With PET-OMAD-S (machine-learned potential), we obtain for monoclinic Au4Ag (C2/m) a volume of the conventional unit cell (Z = 2) of 168.8 Å³ and a volume per atom of 16.88 Å³.

Calculations on cubic CsLi3TiS4 (P-43m) with r2SCANh yield a volume of the conventional unit cell of 253.8 Å³ and a number of atoms in the cell of 9.

With r2SCAN, we obtain for trigonal Mn2Ru3Sn (P-3m1) a volume of the conventional unit cell (6 atoms) of 86.94 Å³.

Calculations on Sn2Ge7CSi2 (P1) with r2SCAN yield a volume of the conventional unit cell (Z = 1) of 262.3 Å³.

Calculations on tetragonal ZrIr2Li (P4/mmm) with vdW-DF3-opt1 yield a volume of the conventional unit cell (4 atoms) of 60.04 Å³.

With PET-OMat-S (machine-learned potential), we obtain for YSc2Al2N5 (C2/m) a volume of the conventional unit cell (40 atoms) of 441.2 Å³.

Calculations on tetragonal Ag2FCl (P4/mmm) with PBEsol yield a volume of the conventional unit cell (Z = 1) of 69.46 Å³.

With HSE06+D3, we obtain for cubic ZnSc2S4 (Fd-3m) a volume of the conventional unit cell of 1117 Å³ and a number of formula units Z of 8.

With PBEsol, we obtain for Ba6Te2S3Se (C2) a volume of the conventional unit cell (24 atoms) of 853.4 Å³ and a volume per atom of 35.56 Å³.

With r2SCAN+rVV10, we obtain for AgS3Br (P-1) a volume of the conventional unit cell (Z = 2) of 255.4 Å³ and a volume per atom of 25.54 Å³.

Calculations on rhombohedral silver nitrate (R-3c) with r2SCAN+rVV10 yield a volume of the conventional unit cell (hexagonal axes) of 379.8 Å³, a number of atoms in the cell of 30 and a volume per atom of 12.66 Å³.

With PBEsol, we obtain for orthorhombic In3GaAs3Sb (Amm2) a volume of the conventional unit cell of 452.6 Å³ and a number of atoms in the cell of 16.

With PBE, we obtain for InCuO (Cmme) a volume of the conventional unit cell of 223.9 Å³, a number of formula units Z of 4 and a volume per atom of 18.66 Å³.

With r2SCAN, we obtain for Ti4N3 (I4/mmm) a volume of the conventional unit cell (Z = 2) of 150.5 Å³.

With PBE, we obtain for tetragonal KIn2CP (P4mm) a volume of the conventional unit cell of 131.5 Å³ and a number of atoms in the cell of 5.

With r2SCAN, we obtain for tetragonal YbRu2Si2 (I4/mmm) a volume of the conventional unit cell (10 atoms) of 165.3 Å³.

With PET-OMat-S (machine-learned potential), we obtain for AgRh (P4/mmm) a volume of the conventional unit cell of 31.84 Å³ and a number of atoms in the cell of 2.

With r2SCAN, we obtain for Ba2CuZn (R3m) a volume of the conventional unit cell (hexagonal axes) of 454.3 Å³, a number of atoms in the cell of 12 and a volume per atom of 37.86 Å³.

Calculations on cubic CaCu4Tl (F-43m) with MACE-MPA-0 (machine-learned potential) yield a volume of the conventional unit cell (Z = 4) of 393.5 Å³.

Calculations on rhombohedral ruthenium (R-3m) with MS2 yield a volume of the conventional unit cell (hexagonal axes) of 121.4 Å³ and a number of atoms in the cell of 9.

With PBEsol, we obtain for Zr2PtCo (P21/m) a volume of the conventional unit cell (8 atoms) of 138.1 Å³.

With MACE-MPA-0 (machine-learned potential), we obtain for cubic Zr3VO8 (Pm-3m) a volume of the conventional unit cell (12 atoms) of 131.7 Å³.

Calculations on Sr2ZrTiO6 (I4/m) with PET-MAD-S 1.6 (machine-learned potential) yield a volume of the conventional unit cell of 257.6 Å³ and a number of atoms in the cell of 20.

Calculations on monoclinic HfZr2O6 (C2) with PBE (remark: doubtful) yield a volume of the conventional unit cell (Z = 2) of 456.4 Å³.

With LDA, we obtain for 1T-NiTe2 (P-3m1) a volume of the conventional unit cell (3 atoms) of 64.28 Å³.

With HSE06+D3(BJ), we obtain for monoclinic AlSBr (P21/m) a volume of the conventional unit cell (6 atoms) of 152.4 Å³ and a volume per atom of 25.40 Å³.

Calculations on Ni6Ge2Si (P-62m) with optPBE-vdW (remark: doubtful: it relaxed to a cell whose proportions differ from the given one's by over 8%) yield a volume of the conventional unit cell (9 atoms) of 108.7 Å³ and a volume per atom of 12.08 Å³.

With r2SCAN, we obtain for Tl2PbGe2Te4 (C2/m) a volume of the conventional unit cell (18 atoms) of 584.6 Å³ and a volume per atom of 32.48 Å³.

Calculations on monoclinic Zn3Ni4Sb2O12 (C2/c) with r2SCAN+U yield a volume of the conventional unit cell (84 atoms) of 929.9 Å³ and a volume per atom of 11.07 Å³.

Calculations on hexagonal cesium vanadium trichloride (P63/mmc) with HSE06 (remark: not the ground state) yield a volume of the conventional unit cell (10 atoms) of 293.5 Å³.

Calculations on orthorhombic TaPdIn (Cmcm) with r2SCAN yield a volume of the conventional unit cell (12 atoms) of 212.0 Å³.

With PBEsol, we obtain for Na2Mg2CO (R3m) a volume of the conventional unit cell (hexagonal axes) of 276.7 Å³, a number of formula units Z of 3 and a volume per atom of 15.37 Å³.